Computed values

When Sn2IF3 (C2221) is calculated with DFT (r2SCAN) (remark: signs depend on the cell's orientation), the piezoelectric strain coefficient d14 is -13.1 pC/N, the piezoelectric strain coefficient d25 is -1.4 pC/N and the piezoelectric strain coefficient d36 is 7.8 pC/N.
When SrHOBr (P3m1) is calculated with MACE-MPA-0 (machine-learned potential), the average volume per atom is 20.6 A^3/atom.
We ran r2SCAN+rVV10 on Ba2MnZrTe5 (Cmc21) and found that its energy above the hull (EAH) is 32 meV atom⁻¹, its cohesive energy (E_coh) is 4.33 eV per atom, its density is 5.71 g/cm³ and its ΔE_f with SOC is -1.391 eV per atom.
When InP(111)A [F-43m] on Li2O(111) [Fm-3m], fit 2 is calculated with r2SCAN+rVV10, the ideal work of separation (W_sep) is 0.595 J/m^2, the shortest interatomic distance across the interface is 2.46 Å and the interfacial dipole is 2.14 eV.
We ran DFT (r2SCAN) on Ta3Nb6Mo (P21/m) and found that its electric field gradient V_zz at Mo is 1.65 ×10²¹ V/m², its asymmetry parameter of the electric field gradient at Mo is 0.74, its unsigned quadrupole coupling constant (QCC) of Mo is 0.878 MHz and its max. NQR freq. (Mo) is 0.242 MHz.
When the Mn3Ga(112) [I4/mmm]/NiF2(101) [P42/mnm] contact is calculated with r2SCAN+rVV10 with HSE06 band edges (remark: this method failed a lab check: a barrier's change between two metals on one substrate), the Schottky barrier height for electrons is 2.74 eV and the Schottky barrier height for holes is 3.25 eV.
When Mg3Hf2TiN6 (C2/m) is calculated with DFT (r2SCAN), the ratio of bulk to shear moduli (K/G) is 1.34, the longitudinal wave velocity is 7.46 km s⁻¹, the transverse sound velocity is 4.56 km s⁻¹, the v_m is 5.04 km s⁻¹, the θ_Debye is 680 K and the κ_L,min is 1.9 W/(m K).
We ran DFT (r2SCAN) on Ca2ZnSi3 (Imm2) and found that its DOS(E_F) is 0.34 per eV per atom.
We ran DFT (r2SCAN) on Sr2Zn3In5 (P-4m2) and found that its imaginary part of the dielectric constant due to interband transitions at 0.5 eV is 42, its imaginary part of the dielectric constant due to interband transitions at 0.75 eV is 29, its imaginary part of the dielectric constant due to interband transitions at 1 eV is 19, its imaginary part of the dielectric constant due to interband transitions at 1.25 eV is 19, its imaginary part of the dielectric constant due to interband transitions at 1.5 eV is 27 and its imaginary part of the dielectric constant due to interband transitions at 2 eV is 26.
When C18H16N14O2Zn (P-1) is calculated with r2SCAN with spin–orbit coupling, the energy separation of the spin-split valence bands is 0.00 meV, the valence-band spin-splitting constant is 0.00 eV Å, the conduction band spin-splitting energy is 0.00 meV and the spin-splitting coefficient α for conduction electrons is 0.00 eV Å.
We ran hybrid DFT (HSE06) on RbMn(NO2)3 (R3) and found that its size of the largest magnetic moment inside any manganese atomic sphere is 4.39 μ_B.
We ran DFT (r2SCAN) on LiTbO2 (Pnma) (remark: without LO-TO splitting) and found that its highest Γ-point phonon frequency is 677 cm⁻¹.
We ran mBEEF on SrGeP2O8 (C2/m) and found that its theoretical minimum direct band gap is 5.465 eV.
We ran HSE06+D3 on Ga2TeS4 (I4/m) and found that its total magnetic moment per atom is 0.00 μ_B/atom.
We ran r2SCAN+rVV10 on C16H14F3N5O (P21) and found that its energy above the hull (EAH) is 327 meV atom⁻¹, its cohesive energy (E_coh) is 4.96 eV per atom and its density is 1.56 g/cm³.
When Ba2HgCrO6 (P-1) is calculated with DFT (r2SCAN), the energy above the hull (EAH) is 17 meV atom⁻¹, the cohesive energy (E_coh) is 4.75 eV per atom, the density is 5.64 g/cm³ and the ΔE_f with SOC is -2.249 eV per atom.
When LaPd3S4 (Pm-3n) is calculated with DFT (r2SCAN), the ΔH_f is -1.12 eV per atom.
When amorphous As5Se68Te27 is calculated with r2SCAN+rVV10 (remark: a learned potential made the glass), the density is 4.75 g/cm³.
We ran DFT (r2SCAN) on Nb2PdPt6 (C2/m) and found that its DOS(E_F) is 0.51 per eV per atom.
We ran r2SCAN+rVV10 on Sc4MgAs4Te (P4/nmm) and found that its total magnetic moment per atom is 0.00 μ_B/atom.
We ran DFT (r2SCAN) on ordered LaNi2Sb0.5P1.5 (P-4m2) and found that its unscreened Drude plasma energy is 3.39 eV, its smallest principal Drude plasma energy ħω_p is 2.71 eV, its lowest-energy plasmon is 16.09 eV, its total solar absorptance of an opaque surface is 48 %, its T_vis of a 10 nm film is 29 % and its energy width ΔE of the hyperbolic window is 0.00 eV.
We ran r2SCAN+rVV10 on Na2AgCuCl4 (Pmn21) and found that its mean Bader charge on sodium atoms is 0.89 e, its mean Bader charge on silver atoms is 0.57 e, its mean Bader charge on copper atoms is 0.61 e and its mean Bader charge on chlorine atoms is -0.74 e.
We ran hybrid DFT (HSE06) on BaCdIn2Cl6 (R-3) and found that its theoretical direct band gap is 4.06 eV and its theoretical band gap in the presence of spin-orbit coupling is 3.86 eV.
We ran SOGGA on ordered Ti3W0.5Mo0.5C2 (R3m) and found that its DOS near E_F (about ±0.4 eV) is 0.749 states/eV per atom.